{"formula": "trigonal B4P3As", "sg": "P3m1, trigonal", "case": "+1.2% [11-20]/[1-100] shear strain", "xc": "PBEsol", "remark": "without LO-TO splitting", "ω_max(Γ) [cm^-1]": 786}
{"formula": "tetragonal Pd6ZrSb", "sg": "P4/mmm, tetragonal", "xc": "PET-OMAD-S (machine-learned potential)", "remark": "without LO-TO splitting", "ω_max(Γ) [cm^-1]": 187}
{"formula": "triclinic Ag2SrGeSeS3", "sg": "P1, triclinic", "xc": "r2SCAN", "remark": "without LO-TO splitting", "ω_max(Γ) [cm^-1]": 385}
{"formula": "orthorhombic SnAgSb2", "sg": "Cmmm, orthorhombic", "xc": "PBEsol", "remark": "without LO-TO splitting", "ω_max(Γ) [cm^-1]": 149}
{"formula": "triclinic sodium orthostannate", "sg": "P-1, triclinic", "xc": "r2SCAN", "remark": "without LO-TO splitting", "ω_max(Γ) [cm^-1]": 672}
{"formula": "HgSc2SeTe3", "sg": "P1", "case": "on the lattice of HgAl2SeTe3", "xc": "PBEsol", "remark": "without LO-TO splitting", "ω_max(Γ) [cm^-1]": 288}
{"formula": "orthorhombic GaY3Se2", "sg": "Immm, orthorhombic", "xc": "r2SCAN", "remark": "without LO-TO splitting", "ω_max(Γ) [cm^-1]": 207}
{"formula": "monoclinic SnPb5Te6", "sg": "C2/m, monoclinic", "xc": "GFN1-xTB (tight binding)", "remark": "without LO-TO splitting", "ω_max(Γ) [cm^-1]": 171}